InPS (C2/m) by HSE06+D3(BJ) -> volume of the unit cell (12 atoms) 281.7 Å³
Sm4Mg13Ni4Cd3 (#71) by r2SCAN -> volume of the unit cell 1025 Å³, number of formula units Z 2
Li9Co8Al19 (#162) by r2SCAN -> volume of the unit cell (36 atoms) 452.9 Å³
Pb3S2Se (P21/m) by PBEsol (remark: doubtful: it relaxed to a cell whose proportions differ from the given one's by over 8%) -> volume of the unit cell (Z = 2) 320.1 Å³
CuSn3O4 (#99) by rev-vdW-DF2 -> volume of the unit cell (Z = 2) 267.0 Å³
Na2AgTlBr3Cl3 (#1) by PET-OMAD-S (machine-learned potential) -> volume of the unit cell (10 atoms) 268.1 Å³
CsV4C4 (#65) by r2SCAN -> volume of the unit cell (Z = 2) 281.2 Å³
HfPb2 (#129) by PBEsol -> volume of the unit cell (6 atoms) 152.4 Å³
Ag3BiSe4 (P-43m) by PET-OMAD-S (machine-learned potential) -> volume of the unit cell 218.2 Å³, number of atoms in the cell 8
Ru2SiS4 (Fd-3m) by r2SCAN -> volume of the unit cell 943.6 Å³, number of atoms in the cell 56
Be3HgS3Se (R3m) by BEEF-vdW -> volume of the unit cell (hexagonal axes, Z = 3) 429.8 Å³
Sr4Ce4O11(O2) (#6) by r2SCANh -> volume of the unit cell 323.2 Å³, number of atoms in the cell 21
ordered K0.5Na0.5NbO3 (#160) by mBEEF -> volume of the unit cell (hexagonal axes, 30 atoms) 387.6 Å³
SrCr2O4 (#63) by r2SCAN+U -> volume of the unit cell 308.3 Å³, number of formula units Z 4
Pr5Eu (#65) by r2SCAN -> volume of the unit cell 450.6 Å³, number of atoms in the cell 12
HgO (#186) by PBEsol -> volume of the unit cell (12 atoms) 210.4 Å³, volume per atom 17.54 Å³
SnGeSi2O8 (#156) by PBEsol -> volume of the unit cell 246.8 Å³, number of formula units Z 1, volume per atom 20.57 Å³
K2TaNbO6 (R3m) by r2SCAN+rVV10 -> volume of the unit cell (hexagonal axes) 381.6 Å³, number of formula units Z 3, volume per atom 12.72 Å³
PbSi6C (#1) by PET-OMat-S (machine-learned potential) -> volume of the unit cell 152.9 Å³, number of atoms in the cell 8
LaCu2In (Fm-3m) by r2SCAN -> volume of the unit cell 321.6 Å³, number of atoms in the cell 16
Zr2S4Br3Cl (#1) by SevenNet-0+D3(BJ) (machine-learned potential) -> volume of the unit cell 243.6 Å³, number of formula units Z 1
In2BP3O12 (#176) by r2SCANh -> volume of the unit cell 452.5 Å³, number of formula units Z 2
VZrCSi (#123) by MACE-MPA-0 (machine-learned potential) -> volume of the unit cell 55.70 Å³, number of formula units Z 1, volume per atom 13.93 Å³
Sc3BSn (Pm-3m) by r2SCAN -> volume of the unit cell (5 atoms) 100.7 Å³